Compound; Space group; Method; EFG V_zz (Ba) [×10²¹ V/m²]; η_Q(Ba); Absolute value of eQV_zz/h at the barium nucleus [MHz]; Highest nuclear quadrupole resonance frequency of barium [MHz]; EFG V_zz (N) [×10²¹ V/m²]; η_Q(N)
Ba2NF; I41/amd; DFT-r2SCAN; -19.3; 0.61; 110; 58.4; -1.75; 0.00